DFT results

monoclinic Cu2 Pd8 Sc1 (space group C2/m) by r²SCAN => reflectance at a wavelength of 450 nm 58 %, reflectance at a wavelength of 550 nm 62 %, reflectance at a wavelength of 633 nm 64 %, reflectance at a wavelength of 650 nm 64 %
orthorhombic Ca3 In4 Sn1 (space group Cmcm) by r²SCAN => reflectance at a wavelength of 450 nm 63 %, reflectance at a wavelength of 550 nm 58 %, reflectance at a wavelength of 633 nm 56 %, reflectance at a wavelength of 650 nm 57 %
La3ZnGa2 (space group P4/mmm) by r²SCAN => reflectance at a wavelength of 450 nm 62 %, reflectance at a wavelength of 550 nm 63 %, reflectance at a wavelength of 633 nm 56 %, reflectance at a wavelength of 650 nm 57 %
Cs2Bi3 (space group Fmmm) by r2SCAN+rVV10 => reflectance at a wavelength of 450 nm 32 %, reflectance at a wavelength of 550 nm 32 %, reflectance at a wavelength of 633 nm 32 %, reflectance at a wavelength of 650 nm 35 %
rhombohedral Ca3 Cu1 Pt8 (space group R3m) by r²SCAN => reflectance at a wavelength of 450 nm 54 %, reflectance at a wavelength of 550 nm 57 %, reflectance at a wavelength of 633 nm 61 %, reflectance at a wavelength of 650 nm 62 %
orthorhombic Pd1 Rh4 (space group Immm) by r²SCAN => reflectance at a wavelength of 450 nm 77 %, reflectance at a wavelength of 550 nm 81 %, reflectance at a wavelength of 633 nm 83 %, reflectance at a wavelength of 650 nm 83 %
tetragonal Cu3 Ga1 Ge4 Sr2 (space group P4̄m2) by r²SCAN => reflectance at a wavelength of 450 nm 49 %, reflectance at a wavelength of 550 nm 46 %, reflectance at a wavelength of 633 nm 45 %, reflectance at a wavelength of 650 nm 45 %
rhombohedral Au4 Hf1 Zn2 (space group R3̄m) by r²SCAN => reflectance at a wavelength of 450 nm 59 %, reflectance at a wavelength of 550 nm 61 %, reflectance at a wavelength of 633 nm 64 %, reflectance at a wavelength of 650 nm 65 %
tetragonal As4 Mo5 (space group I4/m) by r²SCAN => reflectance at a wavelength of 450 nm 49 %, reflectance at a wavelength of 550 nm 48 %, reflectance at a wavelength of 633 nm 50 %, reflectance at a wavelength of 650 nm 51 %
monoclinic Se4 Ta1 Ti1 (space group P2/m) by r2SCAN+rVV10 => reflectance at a wavelength of 450 nm 21 %, reflectance at a wavelength of 550 nm 29 %, reflectance at a wavelength of 633 nm 45 %, reflectance at a wavelength of 650 nm 46 %
cubic Mn1 Ni2 Zn1 (space group Fm3̄m) by r²SCAN => reflectance at a wavelength of 450 nm 43 %, reflectance at a wavelength of 550 nm 52 %, reflectance at a wavelength of 633 nm 54 %, reflectance at a wavelength of 650 nm 56 %
TiAu9 (space group C2/m) by r²SCAN => reflectance at a wavelength of 450 nm 63 %, reflectance at a wavelength of 550 nm 70 %, reflectance at a wavelength of 633 nm 71 %, reflectance at a wavelength of 650 nm 70 %
rhombohedral Ca1 Cu1 Ni2 (space group R3m) by r²SCAN => reflectance at a wavelength of 450 nm 55 %, reflectance at a wavelength of 550 nm 55 %, reflectance at a wavelength of 633 nm 55 %, reflectance at a wavelength of 650 nm 55 %
orthorhombic Ca2 Ga4 Ni3 (space group Fmmm) by r²SCAN => reflectance at a wavelength of 450 nm 53 %, reflectance at a wavelength of 550 nm 63 %, reflectance at a wavelength of 633 nm 66 %, reflectance at a wavelength of 650 nm 66 %
Ti5Ir4Ga (space group P4/mmm) by r²SCAN => reflectance at a wavelength of 450 nm 51 %, reflectance at a wavelength of 550 nm 46 %, reflectance at a wavelength of 633 nm 46 %, reflectance at a wavelength of 650 nm 47 %
rhombohedral Ca1 In1 Pd4 Zn2 (space group R3̄m) by r²SCAN => reflectance at a wavelength of 450 nm 45 %, reflectance at a wavelength of 550 nm 47 %, reflectance at a wavelength of 633 nm 60 %, reflectance at a wavelength of 650 nm 62 %
Y2Ni3IrSi4 (space group P-4m2) by r²SCAN => reflectance at a wavelength of 450 nm 45 %, reflectance at a wavelength of 550 nm 46 %, reflectance at a wavelength of 633 nm 52 %, reflectance at a wavelength of 650 nm 52 %
Pd6Al2B (space group Fm-3m) by r²SCAN => reflectance at a wavelength of 450 nm 57 %, reflectance at a wavelength of 550 nm 63 %, reflectance at a wavelength of 633 nm 68 %, reflectance at a wavelength of 650 nm 68 %
tetragonal Ga2 Ni9 Ta1 (space group P4/mmm) by r²SCAN => reflectance at a wavelength of 450 nm 58 %, reflectance at a wavelength of 550 nm 61 %, reflectance at a wavelength of 633 nm 67 %, reflectance at a wavelength of 650 nm 68 %
tetragonal Ba1 P2 Rh2 (space group I4/mmm) by r²SCAN => reflectance at a wavelength of 450 nm 33 %, reflectance at a wavelength of 550 nm 33 %, reflectance at a wavelength of 633 nm 39 %, reflectance at a wavelength of 650 nm 40 %
monoclinic Au2 Bi2 Sr3 (space group C2/m) by r2SCAN+rVV10 => reflectance at a wavelength of 450 nm 50 %, reflectance at a wavelength of 550 nm 37 %, reflectance at a wavelength of 633 nm 34 %, reflectance at a wavelength of 650 nm 34 %
tetragonal Au1 Fe1 Sc2 (space group P4/mmm) by r²SCAN => reflectance at a wavelength of 450 nm 41 %, reflectance at a wavelength of 550 nm 46 %, reflectance at a wavelength of 633 nm 51 %, reflectance at a wavelength of 650 nm 51 %
tetragonal Ca2 Sn3 (space group P4/mbm) by r²SCAN => reflectance at a wavelength of 450 nm 47 %, reflectance at a wavelength of 550 nm 54 %, reflectance at a wavelength of 633 nm 59 %, reflectance at a wavelength of 650 nm 58 %
orthorhombic Cs3 Ga1 Te4 (space group Imm2) by r2SCAN+rVV10 => reflectance at a wavelength of 450 nm 15 %, reflectance at a wavelength of 550 nm 17 %, reflectance at a wavelength of 633 nm 20 %, reflectance at a wavelength of 650 nm 22 %
V6GeSb (space group Pm-3) by r²SCAN => reflectance at a wavelength of 450 nm 58 %, reflectance at a wavelength of 550 nm 60 %, reflectance at a wavelength of 633 nm 63 %, reflectance at a wavelength of 650 nm 63 %
hexagonal Pt3 Sr2 Zn1 (space group P6₃/mmc) by r²SCAN => reflectance at a wavelength of 450 nm 48 %, reflectance at a wavelength of 550 nm 47 %, reflectance at a wavelength of 633 nm 47 %, reflectance at a wavelength of 650 nm 46 %
tetragonal Al1 Ba2 O1 Sr1 (space group P4/mmm) by r2SCAN+rVV10 => reflectance at a wavelength of 450 nm 37 %, reflectance at a wavelength of 550 nm 40 %, reflectance at a wavelength of 633 nm 39 %, reflectance at a wavelength of 650 nm 40 %
orthorhombic Al5 Ca1 Zn2 (space group Immm) by r²SCAN => reflectance at a wavelength of 450 nm 74 %, reflectance at a wavelength of 550 nm 71 %, reflectance at a wavelength of 633 nm 64 %, reflectance at a wavelength of 650 nm 64 %
tetragonal Al1 Au4 In2 Sr2 (space group I4/mmm) by r²SCAN => reflectance at a wavelength of 450 nm 58 %, reflectance at a wavelength of 550 nm 63 %, reflectance at a wavelength of 633 nm 72 %, reflectance at a wavelength of 650 nm 72 %
rhombohedral Ni1 Te1 Zn1 (space group R3m) by r2SCAN+rVV10 => reflectance at a wavelength of 450 nm 31 %, reflectance at a wavelength of 550 nm 45 %, reflectance at a wavelength of 633 nm 50 %, reflectance at a wavelength of 650 nm 51 %
CaPtN (space group P42/mmc) by r²SCAN => reflectance at a wavelength of 450 nm 30 %, reflectance at a wavelength of 550 nm 36 %, reflectance at a wavelength of 633 nm 53 %, reflectance at a wavelength of 650 nm 56 %
orthorhombic Au1 Ga3 Mg2 (space group Pmm2) by r²SCAN => reflectance at a wavelength of 450 nm 72 %, reflectance at a wavelength of 550 nm 76 %, reflectance at a wavelength of 633 nm 75 %, reflectance at a wavelength of 650 nm 75 %